Within SevenNet-l3i5 (machine-learned potential), rhombohedral KDyO2 (potassium dysprosium oxide) (R-3m) is found to have a conventional cell volume (hexagonal axes) of 197.7 Å³ and a number of formula units Z of 3.
monoclinic CaMnAs2O7 (P2_1/c) was studied in r2SCAN+U, where its conventional cell volume equals 610.3 Å³ and its number of formula units Z equals 4.
Within MACE-MPA-0 (machine-learned potential), monoclinic InAuI2 (indium gold iodide) (C2/m) is found to have a unit cell volume (8 atoms) of 337.0 Å³.
SrZn2O3 (Cmc21) was studied in PBE0, where its unit-cell volume (Z = 4) equals 342.2 Å³.
Within GGA-PBEsol, SiPb (P63mc) is found to have a unit cell volume (Z = 2) of 123.8 Å³.
Within r²SCAN, CaIn2O4 (P21/m) is found to have a volume of the unit cell of 197.6 Å³ and a number of formula units Z of 2.
Within r²SCAN, tetragonal Ba2MgS2Cl2 (I4/mmm) is found to have a volume of the unit cell (Z = 2) of 390.7 Å³.
Within GGA-PBEsol, orthorhombic Sn2TiSiO8 (Cmm2) is found to have a volume of the unit cell (Z = 2) of 253.9 Å³ and a volume per atom of 10.58 Å³.
monoclinic PbPdSe2O6 (C2/c) was studied in GGA-PBEsol, where its volume of the unit cell equals 633.8 Å³ and its number of formula units Z equals 4.
Ta2Nb2GeSi (P4mm) was studied in HSE, where its volume of the unit cell (6 atoms) equals 99.54 Å³ and its volume per atom equals 16.59 Å³.
orthorhombic La2Au2Si3 (lanthanum gold silicide) (Cmcm) was studied in r²SCAN, where its unit-cell volume (Z = 4) equals 594.4 Å³.
Within r²SCAN, CaGeWO6 (P-31c) is found to have a unit-cell volume of 222.3 Å³, a number of atoms in the cell of 18 and a volume per atom of 12.35 Å³.
rhombohedral TlBiS2 (thallium bismuth sulfide) (R-3m) was studied in GGA-PBEsol, where its unit-cell volume (hexagonal axes, 12 atoms) equals 318.4 Å³.
tetragonal Sr2NbTiO6 (strontium niobium titanium oxide) (P4/mmm) was studied in MACE-MPA-0 (machine-learned potential), where its unit cell volume equals 129.9 Å³ and its number of atoms in the cell equals 10.
Within r²SCAN, rhombohedral ScHf2N (scandium hafnium nitride) (R3m) is found to have a cell volume (hexagonal axes, Z = 21) of 1421 Å³ and a volume per atom of 16.92 Å³.
Within r²SCAN, monoclinic Zn4BeO5 (zinc beryllium oxide) (P2_1) is found to have a cell volume V of 424.0 Å³ and a number of formula units Z of 4.
Within r2SCAN+rVV10, monoclinic Cs3HoY2S6 (cesium holmium yttrium sulfide) (C2/m) is found to have a volume of the unit cell of 684.2 Å³ and a number of atoms in the cell of 24.
cubic Rb2BiCuCl6 (rubidium bismuth copper chloride) (Fm-3m) was studied in HSEsol, where its unit cell volume (40 atoms) equals 1098 Å³.
cubic zirconium nitride was studied in r²SCAN, where its unit cell volume equals 96.45 Å³, its number of formula units Z equals 4 and its volume per atom equals 12.06 Å³.
RuB (P-6m2) was studied in MS-PBEl, where its unit-cell volume (Z = 1) equals 20.05 Å³.
Within r²SCAN, orthorhombic TaAs (tantalum arsenide) (Cmcm) is found to have a unit cell volume of 407.5 Å³ and a number of atoms in the cell of 24.
Within HSE, monoclinic YSc3Pt4Ag4 intermetallic (Cm) is found to have a unit cell volume (24 atoms) of 449.3 Å³ and a volume per atom of 18.72 Å³.
Within GGA-PBEsol, Mn4Co2SiGe (P-4m2) is found to have a unit cell volume (8 atoms) of 87.74 Å³ and a volume per atom of 10.97 Å³.
rhombohedral Nb3WC4 (niobium tungsten carbide) (R-3m) was studied in r²SCAN, where its unit cell volume (hexagonal axes, Z = 3) equals 264.3 Å³.